[r²SCAN] Pb3CdSnS5 (space group R3m) (remark: doubtful): CBM effective mass = 0.19 m_e
[r²SCAN] WNiPt2 (space group Pmmm): L* (CIELAB colour) = 84, CIELAB a* (+ red, − green) = 0.00, color parameter b* = -2, CIELAB chroma C* = 2
[r2SCAN+rVV10] Fm-3m Ag(111) on C2/c Nb2O5(100): shortest nearest-neighbor distance across the interface = 2.38 Å, interface dipole potential = -0.253 eV
[r²SCAN] BaLa4Al5 (space group P4/mmm): reflectance (λ = 450 nm) = 65 %, reflectance (λ = 550 nm) = 60 %, reflectance (λ = 633 nm) = 59 %, reflectance (λ = 650 nm) = 60 %
[r2SCAN+rVV10 and r2SCAN] Ca3Se2S (space group Immm): Frohlich coupling strength for holes = 1.66, hole polaron binding energy = 62 meV, hole effective mass including the polaron correction = 0.79 m_e, average energy of the polar longitudinal-optic modes = 36 meV
[MACE-MPA-0 (machine-learned potential)] Ni6ZnSn (space group P-6m2): average volume per atom = 12.2 Å³ per atom
[r²SCAN] Lu3Cu4Ge4 (space group Immm): wavelength of the dip in R(λ) = 520 nm, reflectivity at the bottom of the spectral dip = 44 %
[r2SCAN+rVV10] Sr4BiNTe (space group Cmcm): ΔH_f = -1.34 eV/atom
[HSE06] CrO(PO4) (space group Cc): computed band-gap energy = 3.23 eV
[r²SCAN] Sc2Sn5 (space group Pmmn): ω_p = 4.35 eV, rms Fermi velocity ⟨v_F²⟩^(1/2) = 6.66 ×10⁵ m/s, ρ_0λ product = 18.6 ×10⁻¹⁶ Ω m², smallest principal plasma frequency = 2.73 eV, maximum plasma frequency = 5.13 eV, resistivity–mean free path product along the best axis = 13.6 ×10⁻¹⁶ Ω m²
[r2SCAN + spin-orbit coupling] Mn2Ni3Al (space group P-3m1): magnetocrystalline anisotropy constant = -0.12 MJ/m³, spin magnetization μ₀M = 1.52 T
[r²SCAN] ScZrNi2Sb2 (space group I-42d): principal EFG component V_zz at the Sb site = -0.67 ×10²¹ V/m², quadrupole asymmetry parameter for antimony = 0.40, magnitude of the Sb quadrupole coupling constant = 8.79 MHz, highest ν_NQR(Sb) = 2.56 MHz
[HSE06 + spin-orbit coupling] Al0.8125Ga0.1875P/GaAs on GaAs(110): E_c(GaAs) - E_c(Al0.8125Ga0.1875P) = 0.088 eV, E_v(Al0.8125Ga0.1875P) - E_v(GaAs) = -0.799 eV, computed bandgap of Al0.8125Ga0.1875P = 2.016 eV, computed bandgap of GaAs = 1.304 eV
[r2SCAN+U] Mn2OF3 (space group C2/m): ω_p = 0.33 eV, rms Fermi velocity ⟨v_F²⟩^(1/2) = 0.81 ×10⁵ m/s, ρ_0λ product = 399 ×10⁻¹⁶ Ω m², smallest principal plasma frequency = 0.19 eV, maximum plasma frequency = 0.51 eV, resistivity–mean free path product along the best axis = 200 ×10⁻¹⁶ Ω m²
[r²SCAN] Mg2NbGa4 (space group I4/mmm): magnitude of the Nb quadrupole coupling constant = 12.2 MHz, highest ν_NQR(Nb) = 2.03 MHz, principal EFG component V_zz at the Ga site = -9.63 ×10²¹ V/m², quadrupole asymmetry parameter for gallium = 0.52, magnitude of the Ga quadrupole coupling constant = 39.8 MHz, highest ν_NQR(Ga) = 20.8 MHz
[r2SCAN+rVV10] GaAlBi2 (space group I-42d): quadrupole asymmetry parameter for bismuth = 0.98, magnitude of the Bi quadrupole coupling constant = 128 MHz, highest ν_NQR(Bi) = 19.5 MHz
[r²SCAN] YCu2ZnGa (space group Imm2): interband part of Im ε(ω) at a photon energy of 3 eV = 8.1, interband part of Im ε(ω) at a photon energy of 5 eV = 7.7
[DD-RSH-CAM] BiTaO4 (space group Pnna), W on Ta's site: (+1/0) defect level above the top of the valence band = 3.74 eV, (+1/0) defect level below the bottom of the conduction band = 1.48 eV
[HSE06] SnGeSi2 (space group I-42d): computed band-gap energy = 1.04 eV
[r²SCAN] TaNb3Se2 (space group C2/m) (remark: metallic, and in good metals electrons carry most of the heat): Pugh ratio (K/G) = 2.13, compressional wave velocity = 4.85 km s⁻¹, transverse sound velocity = 2.60 km s⁻¹, average sound velocity = 2.91 km s⁻¹, Debye temperature = 326 K, minimum lattice thermal conductivity = 0.79 W/m·K
[r2SCAN+rVV10 with HSE06 band edges] P4/mbm Hf3Si2(100) on R3m KNO3(11-20) (remark: this method failed a lab check: a barrier's change between two metals on one substrate): n-type Schottky barrier height = 1.47 eV, p-type Schottky barrier height = 3.58 eV
[PBEsol] B2 EuCd: electrical resistivity at 300 K = 20.0 μΩ·cm
[r²SCAN] Fe2Co3Pt (space group P-1): D(E_F) = 0.63 per eV per atom
[r²SCAN] MgIn2SeSTe2 (space group P1): average volume per atom = 31.8 Å³ per atom
[r2SCAN+rVV10] a-La18.18Si18.18O63.64 (at.%) (remark: a learned potential made the glass): k_min(300 K) in the Cahill-Pohl model = 0.83 W/m·K, high-temperature minimum thermal conductivity (Cahill model) = 0.91 W/m·K, longitudinal wave velocity = 4.80 km s⁻¹, transverse sound velocity = 2.44 km s⁻¹
[r2SCAN+rVV10] a-(ZnO)0.659(Ga2O3)0.136(SiO2)0.205 (remark: a learned potential made the glass; this method failed its lab check; its conductivities tend to be low): Allen-Feldman thermal conductivity at 600 K = 0.773 W/m·K
[r²SCAN] Pt2GaSn (space group P-6m2): bulk modulus B_0 = 150 GPa
[r2SCAN+rVV10] LaMnInSe3 (space group Cmcm): effective electron mass in the c direction = 2.3 m_e, conduction-band effective mass along a = 5.4 m_e, electron m* (∥ b) = 13 m_e
[r²SCAN] LaRuRhB2 (space group F222): stiffness matrix element C11 = 221 GPa, stiffness matrix element C12 = 143 GPa, stiffness matrix element C13 = 156 GPa, stiffness matrix element C22 = 297 GPa, stiffness matrix element C23 = 100 GPa, stiffness matrix element C33 = 253 GPa
[vdW-DF2] Ta2WNbP4 (space group P-6m2): ΔH_f = -0.59 eV/atom
[r²SCAN] PbMgF4 (space group Cmc2_1): DOS effective mass m_d* of the conduction band = 1.3 m_e, N_c at room temperature = 3.7e+19 cm^-3, ΔE to next CB = 0.00 eV, m_h* = 5.8 m_e, hole DOS effective mass = 15 m_e, N_v at room temperature = 1.4e+21 cm^-3
[r2SCAN+D4] Li2Ag4Te3 (space group P-3m1): average volume per atom = 24.0 Å³ per atom